Computed values

Crystal & Space group & System & Functional & Orientation-averaged phonon thermal conductivity at 300 K from the Boltzmann transport equation using r²SCAN and a modified mass for one element [W/m·K] & r2SCAN Boltzmann-transport lattice thermal conductivity κl along the best-conducting direction at 300 K after mass substitution on one element [W/m·K] & Minimum over directions of the lattice thermal conductivity κl at 300 K from r2SCAN Boltzmann transport with mass substitution on one element [W/m·K] & Ratio of maximum to minimum directional lattice thermal conductivity at 300 K from the Boltzmann transport equation with r2SCAN and an altered atomic mass for one element & Isotopically pure average lattice thermal conductivity at 300 K (r2SCAN, BTE, one element's mass changed) [W/m·K] & Mean phonon Γ/ω at 300 K (r2SCAN BTE, atomic mass of one species altered) [%] \\
\hline
ordered MgTe0.25Se0.75 & R3m & temperature: 300, mass of: Mg, mass: 112.4 & Boltzmann equation in r2SCAN, with Mg's mass set to 112.4 & 7.73 & 8.41 & 6.37 & 1.32 & 8.09 & 1.30 \\